r²SCAN+rVV10 run on InTe in Pm-3m finished: elastic constant (C11) = 73.1 GPa, elastic constant (C12) = 32.9 GPa, elastic constant (C44) = 1.4 GPa
r²SCAN run on RhPd3In4 in P4/mmm finished: elastic constant (C11) = 150 GPa, elastic constant (C13) = 135 GPa, elastic constant (C33) = 155 GPa, elastic constant (C44) = 63.9 GPa, elastic constant (C66) = 60.5 GPa
r²SCAN+rVV10 run on Ba2MgZrSe5 in Cmc21 finished: elastic constant (C44) = 22.8 GPa, elastic constant (C55) = 28.4 GPa, elastic constant (C66) = 27.7 GPa
r²SCAN run on Ru4AlSi3 in I4/mmm finished: elastic constant (C11) = 432 GPa, elastic constant (C12) = 235 GPa, elastic constant (C13) = 144 GPa, elastic constant (C33) = 510 GPa, elastic constant (C44) = 94.2 GPa, elastic constant (C66) = 190 GPa
r²SCAN run on La2Co3CuGe4 in P-4m2 finished: elastic constant (C11) = 200 GPa, elastic constant (C12) = 50.5 GPa, elastic constant (C13) = 73.6 GPa, elastic constant (C33) = 147 GPa, elastic constant (C44) = 78.2 GPa, elastic constant (C66) = 62.9 GPa
r²SCAN+U run on MgGa2VO6 in P1 finished: elastic constant (C24) = 28.7 GPa, elastic constant (C25) = -8.4 GPa, elastic constant (C26) = 1.7 GPa, elastic constant (C34) = 12.7 GPa, elastic constant (C35) = -2.3 GPa, elastic constant (C36) = 0.3 GPa
r²SCAN+rVV10 run on CuSiF6·4H2O in P21/c finished: elastic constant (C11) = 24.8 GPa, elastic constant (C12) = 17.0 GPa, elastic constant (C13) = 20.1 GPa, elastic constant (C22) = 62.4 GPa, elastic constant (C23) = 22.8 GPa, elastic constant (C33) = 58.4 GPa
r²SCAN run on Y2NiRh in P21/m finished: elastic constant (C46) = 1.9 GPa